Simulation summary

- BN (space group P63/mmc), Ar diffusing interstitially, hexagonal, neutral charge state: r2SCAN migration energy barrier E_m parallel to the (0 0 1) plane 0.04 eV
- GaN, H migration by the interstitial mechanism, wurtzite, charge +1: RPA+ on r²SCAN's orbitals (remark: this method missed its lab check) energy barrier for diffusion within the (0 0 1) plane 1.02 eV
- HfO2 (space group Pca21), Mg diffusing interstitially, polar orthorhombic, 2+ charge state: r2SCAN migration barrier along [0 0 1] 2.31 eV, upper-bound estimate of the (0 1 0) in-plane migration energy barrier 2.90 eV, activation barrier for 3D migration (upper bound) 3.49 eV
- SiC (space group F-43m), P migration by the vacancy mechanism, 3C, on Si's site, paired with a vacancy of Si, charge 0, unpaired electrons: 1: HSE06 three-dimensional migration energy 5.06 eV, peak energy of the highest guest-atom jump 5.06 eV
- Ti5B6 (space group Cmmm), vacancy-mediated B self-diffusion, path: the easiest: r²SCAN on a learned potential's paths migration energy 1.51 eV
- Ca5Pt2 (space group C2/c), vacancy-mediated Ca self-diffusion, path: the easiest: r²SCAN on a learned potential's paths migration energy 0.50 eV
- LaAlO3 (space group R-3c), Na diffusing interstitially, rhombohedral, 1+ charge state: r2SCAN three-dimensional migration energy 1.14 eV